R-3m KErS2(0001) on Pbam Pb3O4(110) by r²SCAN+rVV10 with HSE06 band edges (remark: 4f levels left out) => valence offset (film less substrate) 1.45 eV, conduction offset (film less substrate) 2.91 eV
Fm-3m BaS(100) on P-1 HfZrO4(001) [baddeleyite (001)] by r²SCAN+rVV10 with HSE06 band edges => valence offset (film less substrate) 1.70 eV, conduction offset (film less substrate) -0.61 eV
ZnGa2O4(111)/6H SiC(0001)A junction, fit 2 by r²SCAN+rVV10 with HSE06 band edges => valence offset (film less substrate) -3.57 eV, conduction offset (film less substrate) -2.06 eV
Li2O(111)/ScAl3N4(010) [wurtzite (11-20)] junction by r²SCAN+rVV10 with HSE06 band edges => valence offset (film less substrate) -0.669 eV, conduction offset (film less substrate) 0.958 eV